PBEsol gives tetragonal KO$_4$Cl (#121) a cell volume (Z = 2) of 204.5 Å³ and a volume per atom of 17.04 Å³.
LDA predicts that ZrPtSn (F-43m) has a cell volume of 248.6 Å³, a number of atoms in the cell of 12 and a volume per atom of 20.72 Å³.
r2SCAN+rVV10 gives CsYPo2 (R-3m) a cell volume (hexagonal axes) of 497.2 Å³ and a number of formula units Z of 3.
r2SCAN+rVV10 predicts that orthorhombic Cs$_2$As$_4$O$_7$ (#44) has a cell volume of 572.3 Å³, a number of atoms in the cell of 26 and a volume per atom of 22.01 Å³.
SevenNet-0 (machine-learned potential) gives tetragonal Hf$_2$Zr$_2$O (#123) a cell volume (5 atoms) of 91.97 Å³.
r2SCAN+rVV10 gives K2Ti6O12S (C2/m) a cell volume of 1197 Å³ and a number of atoms in the cell of 84.
r2SCAN+SOC gives TiW2 (I4/mmm) a cell volume of 95.61 Å³ and a number of formula units Z of 2.
r2SCAN+rVV10 predicts that ZrGa2Ge (I4/mmm) has a cell volume of 137.1 Å³ and a number of atoms in the cell of 8.
r2SCAN gives orthorhombic Co$_2$InAg$_3$Cu$_4$ (#38) a cell volume of 284.3 Å³ and a number of atoms in the cell of 20.
r2SCAN gives orthorhombic La$_2$BN$_3$ (#63) a cell volume of 343.7 Å³ and a number of atoms in the cell of 24.
HSE06 predicts that LaSc3Te6 (C2) has a cell volume of 666.2 Å³ and a number of atoms in the cell of 20.
PBE predicts that SnHfSi2O8 (Pmmm) has a cell volume (12 atoms) of 126.3 Å³ and a volume per atom of 10.53 Å³.
vdW-DF3-opt1 gives AlCu2ScSe4 (I-42m) a cell volume of 360.3 Å³ and a number of atoms in the cell of 16.
r2SCANh predicts that cubic CuMg$_3$O$_4$ (#221) has a cell volume of 73.68 Å³, a number of formula units Z of 1 and a volume per atom of 9.210 Å³.
PET-MAD-S 1.6 (machine-learned potential) gives rhombohedral ordered In$_{0.75}$Ga$_{0.25}$Sb$_{0.25}$P$_{0.75}$ (#160) a cell volume (hexagonal axes) of 632.8 Å³, a number of atoms in the cell of 24 and a volume per atom of 26.37 Å³.
r2SCAN+rVV10 gives orthorhombic RbYZnS$_3$ (#63) a cell volume (24 atoms) of 605.3 Å³.